DFT results

| Crystal | Space group | Functional | Result |
|---|---|---|---|
| 2H-WS2 | P63/mmc | r²SCAN+rVV10 | conventional cell volume (6 atoms) 108.7 Å³ |
| MgCuIn | F-43m | DFT-LDA | conventional cell volume 227.5 Å³; number of atoms in the cell 12 |
| CaLaAuZn | F-43m | AM05 | conventional cell volume (Z = 4) 383.0 Å³ |
| RuCrMo2N4 | P-3m1 | MACE-MPA-0 (machine-learned potential) | conventional cell volume (Z = 1) 76.35 Å³; volume per atom 9.544 Å³ |
| YPt2 | Fd-3m | rev-vdW-DF2 | conventional cell volume (Z = 8) 449.6 Å³ |
| SnCaSr2Te4 | P2/m | PET-OMat-S (machine-learned potential) | conventional cell volume (8 atoms) 285.1 Å³ |
| Al4Ru5Ta | P4/mmm | DFT (PBEsol) | conventional cell volume (10 atoms) 137.2 Å³ |
| Cd4PdSr | F-43m | HISS+SOC | conventional cell volume (24 atoms) 541.9 Å³ |
| Fe2TlCsI8 | P-3 | r²SCAN+U+rVV10 | conventional cell volume (12 atoms) 523.4 Å³ |
| TiNbN2 | P-6m2 | rSCAN | conventional cell volume (4 atoms) 40.25 Å³ |
| spinel Cr2HgSe4 | - | BEEF-vdW | conventional cell volume (56 atoms) 1331 Å³; volume per atom 23.77 Å³ |
| A15 IrTi3 | - | DFT (PBEsol) | conventional cell volume 121.7 Å³; number of atoms in the cell 8 |
| B8 BaO | - | HSEsol | conventional cell volume (Z = 2) 78.96 Å³; volume per atom 19.74 Å³ |
| Pt3STe3Se2 | R3 | r²SCAN+D3(BJ) | conventional cell volume (hexagonal axes) 594.9 Å³; number of atoms in the cell 27 |
| In2Cu | Fm-3m | DFT (PBEsol) | conventional cell volume (12 atoms) 245.6 Å³; volume per atom 20.47 Å³ |
| iridarsenite (IrAs2) | P21/c | DFT (PBEsol) | conventional cell volume (12 atoms) 209.5 Å³ |